Computed values

Hf4AuSiC2 (P-6m2)
functional: DFT (r2SCAN)
interband ε2 (3 eV): 12
interband ε2 (5 eV): 8.4

Hf2GaN (R3m)
functional: DFT (r2SCAN)
interband ε2 (0.5 eV): 30
interband ε2 (0.75 eV): 18
interband ε2 (1 eV): 21
interband ε2 (1.25 eV): 25
interband ε2 (1.5 eV): 25
interband ε2 (2 eV): 17

BaPdIn (P213)
functional: DFT (r2SCAN)
interband ε2 (3 eV): 7.9
interband ε2 (5 eV): 2.8

Co2NiRh5 (I4/mmm)
functional: DFT (r2SCAN)
interband ε2 (0.5 eV): 132
interband ε2 (0.75 eV): 93
interband ε2 (1 eV): 64
interband ε2 (1.25 eV): 52
interband ε2 (1.5 eV): 41
interband ε2 (2 eV): 31

V4AuGeC2 (P-6m2)
functional: DFT (r2SCAN)
interband ε2 (0.5 eV): 49
interband ε2 (0.75 eV): 53
interband ε2 (1 eV): 51
interband ε2 (1.25 eV): 45
interband ε2 (1.5 eV): 29
interband ε2 (2 eV): 23

V4AlGeC2 (P-6m2)
functional: DFT (r2SCAN)
interband ε2 (0.5 eV): 57
interband ε2 (0.75 eV): 40
interband ε2 (1 eV): 25
interband ε2 (1.25 eV): 29
interband ε2 (1.5 eV): 19
interband ε2 (2 eV): 16

Ti3CrMn4 (P4/mmm)
functional: DFT (r2SCAN)
interband ε2 (0.5 eV): 80
interband ε2 (0.75 eV): 42
interband ε2 (1 eV): 33
interband ε2 (1.25 eV): 29
interband ε2 (1.5 eV): 24
interband ε2 (2 eV): 14

La2Cu4Ga3Si (P-4m2)
functional: DFT (r2SCAN)
interband ε2 (3 eV): 9.3
interband ε2 (5 eV): 8.0

Mg5Ag6Ge (Immm)
functional: DFT (r2SCAN)
interband ε2 (3 eV): 8.8
interband ε2 (5 eV): 2.3

SrPdAgSb2 (I-4m2)
functional: r2SCAN+rVV10
interband ε2 (0.5 eV): 11
interband ε2 (0.75 eV): 13
interband ε2 (1 eV): 13
interband ε2 (1.25 eV): 24
interband ε2 (1.5 eV): 20
interband ε2 (2 eV): 11

Ir4Sn3Si (Pm)
functional: DFT (r2SCAN)
interband ε2 (0.5 eV): 33
interband ε2 (0.75 eV): 18
interband ε2 (1 eV): 20
interband ε2 (1.25 eV): 23
interband ε2 (1.5 eV): 22
interband ε2 (2 eV): 16

PdAgSn (P4/nmm)
functional: DFT (r2SCAN)
interband ε2 (3 eV): 9.6
interband ε2 (5 eV): 6.6

LaPd12 (I4/mmm)
functional: DFT (r2SCAN)
interband ε2 (3 eV): 13
interband ε2 (5 eV): 5.5

Zr2PdAl3 (R-3m)
functional: DFT (r2SCAN)
interband ε2 (3 eV): 12
interband ε2 (5 eV): 10

TiNbNi (Fmmm)
functional: DFT (r2SCAN)
interband ε2 (3 eV): 19
interband ε2 (5 eV): 9.8

Tb2FeSi2 (C2/m)
functional: DFT (r2SCAN)
interband ε2 (3 eV): 12
interband ε2 (5 eV): 9.5

Mg6Au5 (Immm)
functional: DFT (r2SCAN)
interband ε2 (3 eV): 4.0
interband ε2 (5 eV): 3.6

Ni3IrGa4 (I4/mmm)
functional: DFT (r2SCAN)
interband ε2 (3 eV): 11
interband ε2 (5 eV): 9.2

Nb4C3P (P63/mmc)
functional: DFT (r2SCAN)
interband ε2 (3 eV): 14
interband ε2 (5 eV): 11

LaIrPdP2 (P4/nmm)
functional: DFT (r2SCAN)
interband ε2 (0.5 eV): 40
interband ε2 (0.75 eV): 32
interband ε2 (1 eV): 19
interband ε2 (1.25 eV): 17
interband ε2 (1.5 eV): 14
interband ε2 (2 eV): 9.4

Sc3Cu2Ge4 (C2/m)
functional: DFT (r2SCAN)
interband ε2 (3 eV): 17
interband ε2 (5 eV): 9.8

Y3Cu4Ge2Si2 (Immm)
functional: DFT (r2SCAN)
interband ε2 (0.5 eV): 38
interband ε2 (0.75 eV): 18
interband ε2 (1 eV): 14
interband ε2 (1.25 eV): 14
interband ε2 (1.5 eV): 15
interband ε2 (2 eV): 18

Ba4Au9Al13 (P-6m2)
functional: DFT (r2SCAN)
interband ε2 (0.5 eV): 103
interband ε2 (0.75 eV): 58
interband ε2 (1 eV): 34
interband ε2 (1.25 eV): 26
interband ε2 (1.5 eV): 22
interband ε2 (2 eV): 14

SrLaPd2 (P21/m)
functional: DFT (r2SCAN)
interband ε2 (0.5 eV): 36
interband ε2 (0.75 eV): 18
interband ε2 (1 eV): 18
interband ε2 (1.25 eV): 17
interband ε2 (1.5 eV): 18
interband ε2 (2 eV): 13